Calculated properties

| Crystal | Space group | System | Functional | Remark | CBM effective mass [m_e] |
|---|---|---|---|---|---|
| monoclinic MnGe$_{3}$SSe$_{3}$ | Cm, #8 | - | PBEsol+U | not the ground state; doubtful: the gap is so narrow that the bands may be inverted | 0.16 |
| orthorhombic Pb$_{4}$AuRb$_{3}$ | Pmmn, #59 | - | r²SCAN | - | 0.46 |
| monoclinic CdAt$_{3}$ | C2, #5 | - | TM | - | 0.25 |
| trigonal Y$_{2}$S$_{2}$Te | P$\bar{3}$m1, #164 | - | WC | - | 0.60 |
| tetragonal PbCs$_{2}$F$_{2}$Br$_{4}$ | I4/mmm, #139 | - | GGA-PBEsol | - | 0.48 |
| CaSn2O5 | C2/c | - | GGA-PBEsol | - | 0.29 |
| triclinic PbGeCl$_{2}$I$_{2}$ | P$\bar{1}$, #2 | - | rVV10 | - | 0.45 |
| orthorhombic TlCs$_{2}$P | Imm2, #44 | - | r2SCAN+rVV10 | - | 0.84 |
| BaMn2O4 | P21/m | - | r2SCAN+U | - | 2.40 |
| rhombohedral AuYSe$_{2}$ | R$\bar{3}$m, #166 | - | mBJ | - | 0.38 |
| TaPtGa | F-43m | - | rMGGAC | - | 0.23 |
| triclinic C$_{7}$H$_{10}$FO$_{7}$PS | P$\bar{1}$, #2 | - | r2SCAN+rVV10 | - | 20.00 |
| monoclinic CdK$_{2}$GeSe$_{3}$S | P2, #3 | - | r²SCAN | - | 0.50 |
| tetragonal Sr$_{2}$SbH | P4/nmm, #129 | - | r2SCAN+rVV10 | - | 0.54 |
| Na2Fe(PO4)F | Pbcn | - | r2SCAN+U | - | 4.80 |
| trigonal In$_{6}$TeSe$_{2}$S$_{3}$ | P3m1, #156 | - | SCAN+rVV10 | doubtful: the gap is so narrow that the bands may be inverted | 0.14 |
| C20H18B2N2O12 | P-1 | - | r2SCAN+rVV10 | - | 7.10 |
| triclinic CuAsO$_{2}$ | P$\bar{1}$, #2 | - | r2SCAN+rVV10 | - | 1.00 |
| monoclinic TlRhS$_{2}$O$_{8}$ | C2/m, #12 | - | r²SCAN | - | 1.70 |
| monoclinic MoGa$_{2}$CaO$_{6}$ | C2/c, #15 | - | r2SCAN+U | - | 5.90 |
| Sr2ZrVO6 | P-1 | - | r2SCAN+U | - | 1.90 |
| monoclinic C$_{12}$H$_{8}$O$_{2}$S | C2/c, #15 | P = 0.5 GPa | rVV10 | - | 3.34 |
| orthorhombic SrSe$_{2}$ | Pnma, #62 | - | r2SCAN+rVV10 | - | 0.45 |
| tetragonal In$_{3}$CuP$_{2}$Te$_{2}$ | P$\bar{4}$m2, #115 | - | r2SCAN+rVV10 | - | 0.06 |